DFT-r2SCAN predicts that CrNi7 (P-6m2) has a DOS(E$_F$) of 1.33 per eV per atom.
DFT-r2SCAN gives hexagonal plutonium diboride (No. 191) a DOS(E$_F$) of 0.76 per eV per atom.
DFT-r2SCAN predicts that Hf7Bi (I4/mmm) has a DOS(E$_F$) of 0.92 per eV per atom.
DFT-r2SCAN gives cubic HfTiRhIr (No. 216) a DOS(E$_F$) of 1.06 per eV per atom.
r2SCAN+rVV10 predicts that Rb3Sb2OCl10 (I4/mmm) has a DOS(E$_F$) of 0.25 per eV per atom.
r2SCAN+rVV10 predicts that Ag2ZnAlSe4 (I-4) has a DOS(E$_F$) of 0.76 per eV per atom.
DFT-r2SCAN predicts that hexagonal LaZn$_2$ (No. 189) has a DOS(E$_F$) of 0.58 per eV per atom.
DFT-r2SCAN predicts that orthorhombic Ni$_5$Pd (No. 59) has a DOS(E$_F$) of 1.21 per eV per atom.